formula; symmetry; functional; electron effective mass in the ab plane [m0]; effective electron mass in the c direction [m0]
W2TeSe3; P3m1; r2SCAN+rVV10; 0.36; 2.6
GaSc3O6; R-3; r²SCAN; 3.8; 3.5